First-principles data

Formula & Symmetry & System & Functional & Result \\
\hline
Ag2ZnSnS4 & I-42m & - & r²SCAN & electron Frohlich coupling 0.326; electron polaron binding 11 meV; electron polaron mass 0.16 m_e; hole Frohlich coupling 0.727; hole polaron binding 25 meV; hole polaron mass 0.93 m_e \\
C$_{14}$H$_{8}$Cl$_{2}$N$_{2}$O & P$\bar{1}$ & - & r²SCAN+rVV10 & electron density of states mass 3.6 m_e; effective density of conduction states at 300 K 1.7e+20 per cm³; distance to the next conduction band 0.05 eV; hole mass 3.4 m_e; hole density of states mass 5.3 m_e; effective density of valence states at 300 K 3.1e+20 per cm³ \\
Li$_{3}$Mn$_{3}$CrO$_{8}$ & C2/m & - & r²SCAN+U & electron mass (along b) 1.0 m_e; electron mass (along a) 3.2 m_e \\
Rb2TcCl6 & Fm-3m & - & r²SCAN+rVV10 & field gradient Vzz (Rb) 0.013 ×10²¹ V/m²; field gradient's asymmetry (Rb) 0.00; quadrupole coupling size (Rb) 0.043 MHz; highest NQR line (Rb) 0.022 MHz; field gradient Vzz (Tc) -0.009 ×10²¹ V/m²; field gradient's asymmetry (Tc) 0.00 \\
Hf6Al7 & R-3m & - & r²SCAN & interband ε2 (0.5 eV) 65; interband ε2 (0.75 eV) 55; interband ε2 (1 eV) 42; interband ε2 (1.25 eV) 39; interband ε2 (1.5 eV) 34; interband ε2 (2 eV) 27 \\
ScPtAuIn & F-43m & - & r²SCAN & mean Bader basin volume (Sc) 10.4 Å³; mean Bader basin volume (Pt) 23.9 Å³; mean Bader basin volume (Au) 22.6 Å³; mean Bader basin volume (In) 16.4 Å³ \\
BaIrCuAl5 & Imm2 & 193Ir Mössbauer spectrum & r²SCAN & isomer shift against Ir metal (Ir) 1.02 mm/s \\
MgNiZn & Imma & - & r²SCAN & volume 14.2 Å³ per atom \\
Pmc21 AlInN2(100) [wurtzite (11-20)] on P21/c La2Si2O7(001) & - & - & r²SCAN+rVV10 & work of separation 1.98 J/m²; shortest distance across 1.72 Å; interface dipole 1.12 eV \\
C$_{10}$H$_{12}$CuN$_{8}$S$_{2}$ & P2$_{1}$/c & - & r²SCAN+rVV10 & shear modulus 6.9 GPa; Young's modulus 18.2 GPa; Poisson ratio 0.32; density 1.77 g/cm³; hydrostatic bulk modulus 14.6 GPa; universal anisotropy index 1.4 \\
AgHg2BS4 & Pmn21 & holes & HSE06+SOC & Seebeck coefficient at 900 K (doping 1e+18 per cm³) 737 μV/K; Seebeck coefficient at 900 K (doping 1e+19 per cm³) 539 μV/K; Seebeck coefficient at 900 K (doping 1e+20 per cm³) 343 μV/K; Seebeck coefficient at 900 K (doping 1e+21 per cm³) 164 μV/K \\
Rb$_{4}$U$_{3}$Si$_{4}$O$_{17}$ & C2/m & - & r²SCAN+U & largest spin moment within a sphere 1.64 μB \\